DFT results

Compound  Space group  Theory  Result
Y₄CN  Imma, No. 74  r2SCAN  cell volume (Z = 4) 525.1 Å³
ZrTiN₂  P4/mmm, No. 123  revTPSS  cell volume 43.67 Å³; number of atoms in the cell 4